First-principles data

Task: estimate the r²SCAN with HSE06 band edges result for the Cd$_{\mathrm{U}}$ defect in Na$_{4}$CdU$_{3}$N$_{8}$ in R$\bar{3}$m (in equilibrium with the phases into which the crystal would decompose) (remark: further charges may be stable).
Answer: formation energy with the Fermi level at midgap 3.41 eV

Task: estimate the r²SCAN+rVV10 result for Sr$_{2}$CaAs$_{2}$ in Ibam.
Answer: elastic tensor component C$_{11}$ 65.7 GPa, elastic tensor component C$_{12}$ 36.7 GPa, elastic tensor component C$_{13}$ 20.9 GPa, elastic tensor component C$_{22}$ 80.4 GPa, elastic tensor component C$_{23}$ 20.4 GPa and elastic tensor component C$_{33}$ 56.5 GPa

Q: What does PBEsol give for ZrNiCuAl in P-6m2?
A: The minimum optical phonon frequency ω$_{min}$ at the Γ point (imaginary modes negative) is 123.4 cm⁻¹, the ρ$_{ph}$(300 K) in the ab plane is 37.79 μΩ cm, the phonon-induced electrical resistivity in the c direction at 300 K is 109.2 μΩ cm, the λ$_{ep}$ is 0.456 and the 300 K electron mean free path is 3.885 nm.

Task: estimate the r2SCAN result for Sc$_{3}$NiPd$_{2}$ in P4/mmm.
Answer: Drude plasma energy 6.3 eV, ⟨v_F²⟩^(1/2) 0.65 ×10⁶ m/s, logarithmic average phonon frequency ω$_{log}$ 12 meV, α²F(ω)/ω-weighted RMS phonon energy 15 meV, λ⟨ω²⟩ 82 meV² and λ-weighted median phonon energy 10 meV

Q: What does r2SCAN give for Zr$_{2}$Ni$_{2}$Pd in P4/mbm?
A: The mean imaginary part of the interband dielectric function from 800 to 2500 nm is 43.

Q: What does r2SCAN give for SrSc$_{3}$(BO$_{3}$)$_{4}$ in R32?
A: The √⟨u_c²⟩ of O at 298 K is 0.107 Å and the r.m.s. amplitude of thermal vibration of O transverse to the c-axis at T = 298 K is 0.090 Å.

Task: estimate the r2SCAN result for Mo$_{2}$Ga$_{4}$Al$_{3}$ in C2/m.
Answer: Mo–Al nearest-neighbor distance 2.62 Å, closest Al–Al contact distance 2.64 Å and closest Ga–Ga contact distance 2.64 Å

Task: estimate the a photovoltaic cell's simulation (drift-diffusion, with HSE06's gap and AMSET on r²SCAN's bands) result for Ba$_{2}$Sr$_{2}$BiSbTe in P2$_{1}$2$_{1}$2$_{1}$.
Answer: FF (solar illumination) 78 %, I$_{sc}$ per watt of incident sunlight 269 mA/W and V$_{oc}$ under sunlight 0.78 V

Q: What does G0W0@r²SCAN, with spin-orbit coupling where it matters, averaged at 300 K, over all directions give for ZnInGaGeAs$_{4}$ in I$\bar{4}$ (start: r²SCAN, carriers: electrons)?
A: The mean G₀W₀ electron effective mass is 0.05 m_0.

Task: estimate the r2SCAN result for La5ScZn6 in Immm.
Answer: perceptual lightness L* 82, a* value -2, b* value 1 and chroma C* 2

Q: What does r2SCAN give for BaGd$_{2}$Si$_{3}$O$_{10}$ in P2$_{1}$/m?
A: The hole effective mass at 2 degrees from the crystallographic c direction is 4.6 m_0, the b-axis hole effective mass is 4.8 m_0 and the hole eff. mass (2° from bc-plane normal) is 20 m_0.

Task: estimate the PET-OMat-S (machine-learned potential) result for B11 TiAu.
Answer: minimum optical phonon frequency ω$_{min}$ at the Γ point (imaginary modes negative) 94.85 cm⁻¹